First-principles data

According to r2SCAN+rVV10, Cs2MgF4 [I4/mmm, no. 139] has a unit-cell volume (Z = 2) of 250.9 Å³.